Computed values

## orthorhombic cesium silver fluoride Cs₂AgF₄ (Cmce, #64)
r2SCAN-L results
spin moment of Ag: 0.54 μB